Calculated properties

An indium vacancy in AgAuIn2O4 in P-6m2, hexagonal (chemical potential limit: equilibrium with host decomposition phases) was studied in r2SCAN with HSE06 band edges (remark: further charges may be stable), where its formation energy with Fermi level in mid gap equals 1.60 eV.